## monoclinic RbMnSn3O8 (space group #8)
PBE+U results
unit cell volume: 361.7 Å³
number of atoms in the cell: 26

## orthorhombic cesium europium tribromide (CsEuBr3) (space group #62)
r2SCAN+rVV10 results
volume of the conventional unit cell: 781.6 Å³
number of atoms in the cell: 20

## hexagonal HfWN2 (space group #187)
MACE-MPA-0 (machine-learned potential) results
volume of the conventional unit cell (4 atoms): 43.37 Å³

## monoclinic La3Pt4Ga2 (space group #12)
DFT (r2SCAN) results
unit cell volume (Z = 2): 398.9 Å³

## orthorhombic CuP (space group #63)
mBEEF results
cell volume V: 118.6 Å³
number of atoms in the cell: 8

## monoclinic Ga2Ge2O6(C2O6) (space group #15)
r2SCAN+rVV10 results
unit cell volume: 754.6 Å³
number of atoms in the cell: 72

## K8Sb5P (space group Cm)
PBE+D3(BJ) results
volume of the unit cell: 1041 Å³
number of atoms in the cell: 28
volume per atom: 37.19 Å³

## rhombohedral Li2PtGa2 (space group #166)
r2SCAN+rVV10 results
volume of the unit cell (hexagonal axes): 208.7 Å³
number of formula units Z: 3

## rhombohedral zinc monoselenide (ZnSe) (space group #160)
DFT (PBEsol) results
unit cell volume (hexagonal axes, 24 atoms): 536.6 Å³

## In2TeS (space group Cm)
vdW-DF2 results
conventional cell volume: 292.1 Å³
number of atoms in the cell: 8

## TiV5Al2C4 (space group P3m1)
r2SCAN+rVV10 results
cell volume (Z = 1): 133.2 Å³

## tetragonal Ca4As2N (space group #139)
DFT (r2SCAN) results
conventional cell volume: 325.9 Å³
number of formula units Z: 2
volume per atom: 23.28 Å³

## monoclinic Ge3Se4 (space group #12)
DFT (PBEsol) results
unit cell volume: 311.6 Å³
number of atoms in the cell: 14
volume per atom: 22.25 Å³

## rhombohedral Sn4ZnTe5 (space group #166)
DFT (r2SCAN) results
volume of the unit cell (hexagonal axes): 912.2 Å³
number of formula units Z: 3
volume per atom: 30.41 Å³

## tetragonal lanthanum copper oxyselenide (LaCuOSe) (space group #129)
DFT (r2SCAN) results
volume of the unit cell (Z = 2): 145.1 Å³

## B27 hafnium monoboride
DFT-LDA results
volume of the conventional unit cell (Z = 4): 99.30 Å³
volume per atom: 12.41 Å³